DFT results

Crystal; Symmetry; System; experimental value; Theory; Remark; Energy of formation [eV/atom]
KSnAs; P63mc; -; -; r2SCAN+D3(BJ); doubtful: it includes the strain energy of another functional's geometry; -0.5
SnSi7; P-43m; -; -; PBEsol; -; 0.1
ReP2; P63/mmc; -; -; PBEsol; -; 0.2
silver monoxide; P4/mbm; -; AgO (P21/c): formation enthalpy = -2.769 kcal/mol (298 K); r2SCAN; -; -0.1
defect chalcopyrite mercury selenogallate; -; -; -; r2SCAN+rVV10; -; -0.6
S8N4F8; I-4; -; -; PBE+D3; -; -0.4
WPO4N; Cmc21; -; -; r2SCAN; -; -1.9
CuInI4; P-43m; -; -; r2SCAN+rVV10; -; -0.3
tetralithium orthosilicate; P-421c; -; Li4SiO4 (P21/m): formation enthalpy = -552.5 kcal/mol (298 K, crystalline, from the elements); r2SCAN; -; -2.5
lead difluoride; P4/nmm; -; PbF2 (phase not stated): formation enthalpy = -663 kJ/mol (298 K); PBE; -; -2.3
Ni2Lu4B3C4; I4/mmm; -; -; r2SCAN; -; -0.6
Nb2NO6F; Cm; -; -; r2SCAN; -; -2.1
potassium dicyanamide; P-62m; no spin; -; r2SCAN; -; -0.2
Zr2HIBr5; Pm; -; -; optB86b-vdW; -; -1.1
NbHgS2; Pmc21; -; -; r2SCAN+rVV10; -; -0.9
Co5Mn4Ti; P4/mmm; -; -; PBE; -; -0.1
Rh3Li2NaO6; C2/m; -; -; LDA; doubtful: it includes the strain energy of another functional's geometry; -1.5
InZnCuLu; F-43m; -; -; r2SCAN; -; -0.3
Y2TeI4; P21/m; -; -; r2SCAN+D4; -; -1.6
CdRh; Pm-3m; -; -; r2SCAN; -; -0.1
Ni5Pd2CoSi8; Pm; -; -; PBEsol; -; -0.6
BaAuTeF; P21/m; -; -; r2SCAN+rVV10; -; -2.1
CsCl-type CdY; -; -; -; r2SCAN; -; -0.4
CuIrWTi; P4mm; -; -; PBE; doubtful: it includes the strain energy of another functional's geometry; -0.1
Os2PbO6; Cmmm; -; -; r2SCAN; -; -1.1
WRe; Pm-3m; -; -; PBEsol; -; 0.1
Sn2NaRbO3; R32; -; -; r2SCAN; -; -1.6
LuGdO3; R-3; -; -; PBE; -; -3.4
AgICl4; I4/mcm; -; -; r2SCAN+D4; -; -0.4
Bi2Pd2Ba3S; P63/mmc; -; -; PBEsol; -; -1.1
CaTe; F-43m; no spin; CaTe (B1, Fm-3m): formation enthalpy = -263.6 kJ/mol (298.15 K); r2SCAN+rVV10; -; -1.6
Bi3KO4Cl2; Amm2; -; -; HSE06; -; -1.4